Compound, Symmetry, Method, Result
monoclinic niobium vanadium oxide (Nb₅V₄O₁₂), #6, r²SCAN+U, unit-cell volume (42 atoms) 476.3 Å³
trigonal cobalt nickel tungsten phosphide (CoNiW₂P₄), #164, hybrid DFT (HSE06), unit cell volume (8 atoms) 104.4 Å³; volume per atom 13.05 Å³
cubic intermetallic Li₂PtSn, #216, DFT (r2SCAN), cell volume 250.7 Å³; number of formula units Z 4
tetragonal CaBiO₂Br, #107, DFT (r2SCAN), unit-cell volume (10 atoms) 197.8 Å³; volume per atom 19.78 Å³
rhombohedral silver aluminum telluride (AgAlTe₂), #160, rev-vdW-DF2, unit-cell volume (hexagonal axes) 302.6 Å³; number of atoms in the cell 12; volume per atom 25.21 Å³
rhombohedral lead bismuth rhenium oxide (PbBiReO₇), #148, r²SCAN+rVV10, "unit cell volume (hexagonal axes, 60 atoms) 969.6 Å³"
cubic tungsten silicide (WSi), #198, DFT (r2SCAN), volume of the unit cell (Z = 4) 114.8 Å³
tetragonal cobalt nickel germanide (CoNi₃Ge₂), #99, PET-OMat-S (machine-learned potential), volume of the conventional unit cell 73.90 Å³; number of formula units Z 1
Ca2Ag9Zn3, C222, DFT (r2SCAN), cell volume (28 atoms) 522.2 Å³; volume per atom 18.65 Å³
B2 NbRu, Pm-3m, DFT (r2SCAN), unit cell volume (Z = 1) 31.58 Å³; volume per atom 15.79 Å³
tetragonal barium platinum germanide (BaPtGe₃), #107, DFT (r2SCAN), cell volume (10 atoms) 216.6 Å³
rhombohedral indium gallium aluminum arsenide (In₂Ga₂AlAs₅), #160, DFT-PBEsol, volume of the conventional unit cell (hexagonal axes) 746.1 Å³; number of atoms in the cell 30